1. nickel silver germanide Ni2AgGe (space group P4/mmm): rVV10 unit cell volume 55.08 Å³, number of formula units Z 1, volume per atom 13.77 Å³
2. α-FeP4 (space group P21/c): LAK unit cell volume (Z = 6) 446.4 Å³
3. SiGeO4 (space group P63): PBE unit cell volume (12 atoms) 205.5 Å³, volume per atom 17.13 Å³
4. La3Ga3Mo2O12 (space group P1): r²SCAN unit cell volume 264.8 Å³, number of formula units Z 1
5. Au5CuSn6 intermetallic (space group R-3): PET-OMAD-S (machine-learned potential) unit cell volume (hexagonal axes) 785.8 Å³, number of formula units Z 3
6. Mg2Cd4Se4TeS (space group Cm): PET-OMat-S (machine-learned potential) unit cell volume 701.9 Å³, number of atoms in the cell 24
7. Y4Ni4Al (space group C2/m): r²SCAN unit cell volume 348.8 Å³, number of formula units Z 2
8. strontium calcium manganese antimonide SrCaMnSb2 (space group Cc): HSE06 unit cell volume (20 atoms) 623.4 Å³
9. CsCl-type LiHg: PBEsol unit cell volume 34.61 Å³, number of atoms in the cell 2
10. nickel tin arsenide Ni3Sn10As10 (space group P3m1): r²SCAN unit cell volume (Z = 1) 503.9 Å³
11. orthorhombic SiP: r2SCAN+D3(BJ) unit cell volume 981.9 Å³, number of formula units Z 24
12. ZrAuGe2 (space group P4/nmm): OFR2 unit cell volume (Z = 2) 142.2 Å³
13. In2GaAsP2 (space group Imm2): PET-MAD-S 1.6 (machine-learned potential) unit cell volume 296.3 Å³, number of atoms in the cell 12
14. HfSi3C3Sn (space group R3m): rev-vdW-DF2 unit cell volume (hexagonal axes) 331.9 Å³, number of formula units Z 3
15. InGa4P3NSb (space group Cm): PBEsol unit cell volume (20 atoms) 408.5 Å³
16. TaTiMo10 intermetallic (space group P-1): PET-MAD-S 1.6 (machine-learned potential) unit cell volume (Z = 1) 190.7 Å³
17. YZr2Au intermetallic (space group P4mm): HISS+SOC unit cell volume 95.72 Å³, number of formula units Z 1, volume per atom 23.93 Å³
18. rubidium palladium neptunium selenide Rb2Pd2NpSe4 (space group C2/m): r2SCAN+rVV10 unit cell volume 480.8 Å³, number of atoms in the cell 18
19. TiNbNi8Ga2 (space group P-1): BEEF-vdW unit cell volume (12 atoms) 149.6 Å³
20. rock-salt TaC (space group Fm-3m): PBE unit cell volume (8 atoms) 89.67 Å³, volume per atom 11.21 Å³
21. CsNiHfF7 (space group Cmcm): PBE+U unit cell volume 620.4 Å³, number of atoms in the cell 40
22. NaBO2 (space group R-3c): r²SCAN unit cell volume (hexagonal axes) 1256 Å³, number of formula units Z 18
23. lanthanum aluminum oxide LaAlO (space group P4/nmm): PET-OMat-S (machine-learned potential) unit cell volume 135.7 Å³, number of atoms in the cell 6
24. barium silver gallium germanide BaAg2GaGe (space group I-4m2): PET-MAD-S 1.6 (machine-learned potential) unit cell volume 239.4 Å³, number of formula units Z 2, volume per atom 23.94 Å³